* K<sub>2</sub>PbVCl<sub>6</sub> (#2): r²SCAN+U+rVV10 effective electron mass at 12° to the a* axis 1.8 m_0, effective electron mass at 10° to the [011] direction 2.8 m_0, effective electron mass at 14° to the [01−1] direction 3.6 m_0
* Li<sub>2</sub>BeBr<sub>4</sub> (#121): r²SCAN+rVV10 energy above the convex hull 17 meV per atom, E<sub>coh</sub> per atom 3.33 eV per atom, ρ 3.21 g/cm^3